K3Ce3TiS8 (R-3m) was studied in r²SCAN+rVV10, where its E above hull equals 63 meV per atom, its E_coh per atom equals 4.99 eV atom⁻¹, its density of states at the Fermi level equals 0.53 per eV per atom, its γ_bare equals 18.8 mJ/(mol K²) and its mass per unit volume equals 3.33 g/cm3.
Within r²SCAN, MgAl (P4/mmm) is found to have an E above hull of 24 meV per atom, an E_coh per atom of 2.64 eV atom⁻¹, a density of states at the Fermi level of 0.37 per eV per atom, a γ_bare of 1.76 mJ/(mol K²) and a mass per unit volume of 2.26 g/cm3.
Ag4SbTe4 (C2/m) was studied in r²SCAN+rVV10, where its E above hull equals 79 meV per atom, its E_coh per atom equals 2.84 eV atom⁻¹, its density of states at the Fermi level equals 0.35 per eV per atom, its γ_bare equals 7.38 mJ/(mol K²), its mass per unit volume equals 7.21 g/cm3 and its formation energy with SOC equals -0.006 eV atom⁻¹.
CrMnInC (P-3m1) was studied in r²SCAN, where its E above hull equals 12 meV per atom, its E_coh per atom equals 4.22 eV atom⁻¹, its density of states at the Fermi level equals 0.29 per eV per atom, its γ_bare equals 2.80 mJ/(mol K²) and its mass per unit volume equals 7.26 g/cm3.
Ra2EuWO6 (Fm-3m) was studied in r²SCAN, where its E above hull equals 0.0 meV per atom, its E_coh per atom equals 5.97 eV atom⁻¹, its density of states at the Fermi level equals 0.22 per eV per atom, its γ_bare equals 5.1 mJ/(mol K²), its mass per unit volume equals 9.12 g/cm3 and its formation energy with SOC equals -2.958 eV atom⁻¹.
Zr2AuGa2 (C2/m) was studied in r²SCAN, where its E above hull equals 24 meV per atom, its E_coh per atom equals 4.77 eV atom⁻¹, its density of states at the Fermi level equals 0.35 per eV per atom, its γ_bare equals 4.20 mJ/(mol K²), its mass per unit volume equals 9.21 g/cm3 and its formation energy with SOC equals -0.693 eV atom⁻¹.
Within r²SCAN, Ca2CuAu3Sn4 (P-4m2) is found to have an E above hull of 65 meV per atom, an E_coh per atom of 3.59 eV atom⁻¹, a density of states at the Fermi level of 0.35 per eV per atom, a γ_bare of 8.4 mJ/(mol K²), a mass per unit volume of 8.55 g/cm3 and a formation energy with SOC of -0.460 eV atom⁻¹.
Within r²SCAN+rVV10, RbTl2CeI8 (P-1) is found to have an E above hull of 50 meV per atom, an E_coh per atom of 2.86 eV atom⁻¹, a density of states at the Fermi level of 0.34 per eV per atom, a γ_bare of 9.6 mJ/(mol K²), a mass per unit volume of 5.50 g/cm3 and a formation energy with SOC of -1.033 eV atom⁻¹.
Within r²SCAN, BaSrAgZn (F-43m) is found to have an E above hull of 67 meV per atom, an E_coh per atom of 2.22 eV atom⁻¹, a density of states at the Fermi level of 0.90 per eV per atom, a γ_bare of 8.44 mJ/(mol K²) and a mass per unit volume of 5.19 g/cm3.
SrRuGa6 (P4/mmm) was studied in r²SCAN, where its E above hull equals 116 meV per atom, its E_coh per atom equals 3.49 eV atom⁻¹, its density of states at the Fermi level equals 0.40 per eV per atom, its γ_bare equals 7.52 mJ/(mol K²) and its mass per unit volume equals 6.55 g/cm3.
Within r²SCAN+U, Ba4Bi3NiO12 (Im-3m) is found to have an E above hull of 17 meV per atom, a density of states at the Fermi level of 0.08 per eV per atom, a γ_bare of 3.6 mJ/(mol K²), a mass per unit volume of 7.76 g/cm3 and a formation energy with SOC of -1.943 eV atom⁻¹.
Within r²SCAN, V6W5Al (Cmmm) is found to have an E above hull of 50 meV per atom, an E_coh per atom of 6.06 eV atom⁻¹, a density of states at the Fermi level of 0.94 per eV per atom, a γ_bare of 26.5 mJ/(mol K²), a mass per unit volume of 12.02 g/cm3 and a formation energy with SOC of -0.096 eV atom⁻¹.
Pd2Pt4Sn (P1) was studied in r²SCAN, where its E above hull equals 62 meV per atom, its E_coh per atom equals 5.10 eV atom⁻¹, its density of states at the Fermi level equals 0.95 per eV per atom, its γ_bare equals 15.68 mJ/(mol K²), its mass per unit volume equals 16.71 g/cm3 and its formation energy with SOC equals -0.199 eV atom⁻¹.
FeCo2Pt5 (Pbam) was studied in r²SCAN, where its E above hull equals 28 meV per atom, its E_coh per atom equals 5.52 eV atom⁻¹, its density of states at the Fermi level equals 0.63 per eV per atom, its γ_bare equals 11.92 mJ/(mol K²), its mass per unit volume equals 16.91 g/cm3 and its formation energy with SOC equals -0.188 eV atom⁻¹.
Within r²SCAN, Ca2NiZn (P2_1/m) is found to have an E above hull of 17 meV per atom, an E_coh per atom of 2.75 eV atom⁻¹, a density of states at the Fermi level of 0.57 per eV per atom, a γ_bare of 5.36 mJ/(mol K²) and a mass per unit volume of 3.56 g/cm3.
La4As2N2Se (C2/m) was studied in r²SCAN+rVV10, where its E above hull equals 96 meV per atom, its E_coh per atom equals 5.63 eV atom⁻¹, its density of states at the Fermi level equals 0.04 per eV per atom, its γ_bare equals 0.90 mJ/(mol K²) and its mass per unit volume equals 5.48 g/cm3.